We ran r²SCAN+rVV10 on a (112)-oriented Ag1 Cu2 Sb1 Te4 surface (No. 121) and found that its surface formation energy is 0.4 J/m2.
We ran r²SCAN on Au1 Ca2 P1 (No. 225) and found that its energy above the hull (EAH) is 89 meV/atom, its E_coh is 3.78 eV per atom, its ρ is 5.66 g/cm³ and its formation energy per atom including spin-orbit coupling is -1.020 eV per atom.
When Rb2 Se2 Te1 (No. 36) is calculated with r²SCAN and r²SCAN+rVV10, the n (E ∥ a) is 2.894, the refractive index for light polarized along the b axis is 1.908 and the refractive index n_c (E ∥ c) is 2.679.
When a (102)-oriented Cu6 Si2 Sr1 surface (No. 123) is calculated with r²SCAN, the vacuum work function is 3.9 eV.
We ran r²SCAN on Mg1 Sc1 Y3 (No. 12) and found that its stiffness matrix element C11 is 80.7 GPa, its stiffness matrix element C12 is 19.1 GPa, its stiffness matrix element C13 is 34.7 GPa, its stiffness matrix element C22 is 73.7 GPa, its stiffness matrix element C23 is 27.4 GPa and its stiffness matrix element C33 is 70.0 GPa.
When PrNi2Si2 (I4/mmm) is calculated with r²SCAN, the principal component of the electric field gradient at the nickel site is 0.15 ×10²¹ V/m², the η_Q(Ni) is 0.00, the magnitude of the Ni quadrupole coupling constant is 0.591 MHz, the highest NQR transition frequency for Ni is 0.295 MHz, the principal component of the electric field gradient at the silicon site is 3.05 ×10²¹ V/m² and the η_Q(Si) is 0.00.
When tetragonal MnFeAs (P4/nmm) is calculated with r²SCAN (remark: without LO-TO splitting), the highest phonon wavenumber at q = 0 (without LO–TO splitting) is 262 cm^-1.
We ran r²SCAN with HSE06 band edges on an aluminum atom occupying a silicon lattice site in γ-Y2Si2O7 (No. 14) (optimal growth conditions for forming the defect) (remark: further charges may be stable) and found that its midgap formation energy is 0.15 eV.
When As3 Co2 Mn3 Ru1 (No. 38) is calculated with r²SCAN, the E_form is -0.3 eV per atom.
When Al vacancy in Ti2Pd2AlSb (I-42d) is calculated with r²SCAN with HSE06 band edges, the (−/0) thermodynamic transition level above the valence band edge is 0.79 eV and the (−/0) thermodynamic transition level below the conduction band edge is 0.07 eV.
We ran r²SCAN on Hf1 Mg1 N2 (No. 166) (remark: without LO-TO splitting) and found that its highest phonon wavenumber at q = 0 (without LO–TO splitting) is 661 cm^-1.
We ran r²SCAN on Y11Zn4Al9 (Cmmm) and found that its imaginary part of the interband dielectric function at 0.5 eV is 49, its imaginary part of the interband dielectric function at 0.75 eV is 38, its imaginary part of the interband dielectric function at 1 eV is 30, its imaginary part of the interband dielectric function at 1.25 eV is 26, its imaginary part of the interband dielectric function at 1.5 eV is 27 and its imaginary part of the interband dielectric function at 2 eV is 24.
When C9H19B10N (No. 2) is calculated with r²SCAN+rVV10, the number of electrons in occupied 2p states per N atom is 4.1 and the N 2p-band center vs. VBM (occupied states) is -3.69 eV.
When Cs1 Ge1 Sc1 Se3 (No. 11) is calculated with HSE, the calculated minimum direct energy gap is 1.58 eV and the calculated band-gap energy (incl. SOC) is 1.51 eV.
When Li on Zn's site in chalcopyrite ZnSiAs2 (I-42d) is calculated with HSE, the (−/0) thermodynamic transition level above the valence band edge is 0.03 eV and the (−/0) thermodynamic transition level below the conduction band edge is 1.74 eV.
When Cr1 O3 Sm1 (No. 62) is calculated with r²SCAN+U, the ρ is 7.34 g/cm³ and the formation energy with respect to competing phases is -99 meV/atom. In experiments on it, the density is 7.352 g/cm³ (perovskite, from unit-cell volume).
We ran r²SCAN on As1 Ni1 P1 (No. 14) and found that its E_form is -0.3 eV per atom.
When PdAg2F (P4/mmm) is calculated with r²SCAN, the cell volume per atom is 15 A^3/atom.
When La5Sn3Cl (P63/mcm) is calculated with r²SCAN, the volume-normalized absorption cross section of a small nanosphere in water (400–700 nm) is 17 μm²/μm³ and the volume-normalized absorption cross section of a small nanosphere in water (700–1350 nm) is 5.8 μm²/μm³.
We ran r²SCAN on Cr1 F12 Mg3 V2 (No. 2) and found that its G-modulus is 38 GPa and its Young's modulus E is 101 GPa.
We ran r²SCAN on Cu3 S2 Se2 V1 (No. 35) (at T = 600 K) and found that its frequency at 50% cumulative lattice thermal conductivity is 41 cm^-1 and its frequency at 90% cumulative lattice thermal conductivity is 71 cm^-1.
We ran GGA-PBEsol on Mo5 Nb1 Ta2 (No. 12) and found that its Θ_D (elastic) is 386.4 K.
When S on O's site next to a vacancy of Ga in β-Ga2O3 (C2/m) is calculated with HSE (remark: S_O–v_Ga(+5) may not be converged; S_O–v_Ga can rearrange into a lower defect; S_O(+4) may not be converged; the host may rearrange around S_O(+4); v_Ga(+2) can rearrange into a lower defect; the host may rearrange around v_Ga(+2); v_Ga can rearrange into a lower defect), the association energy (Fermi level at the host's own trapped hole's level, positive means attraction) is 7.23 eV.
When Ir1 Mn1 Nb1 Ni1 (No. 47) is calculated with r²SCAN, the Nb 4d partial density of states at the Fermi level per eV per Nb atom is 0.62, the Mn 3d partial density of states at the Fermi level per eV per Mn atom is 0.80, the Ni 3d partial density of states at the Fermi level per eV per Ni atom is 0.37 and the Ir 5d partial density of states at the Fermi level per eV per Ir atom is 0.29.